First-principles data

[PET-OMat-S (machine-learned potential)] PtBaP [P6̄m2]: unit-cell volume (3 atoms) = 73.95 Å³
[r2SCAN+rVV10] NaCl-type thallium iodide: unit-cell volume = 336.1 Å³, number of atoms in the cell = 8
[optPBE-vdW] Mo₄Ru₃ [I4/mmm]: unit-cell volume (Z = 2) = 215.0 Å³
[r2SCAN] ZrCrSi2 [Immm]: unit-cell volume (48 atoms) = 721.0 Å³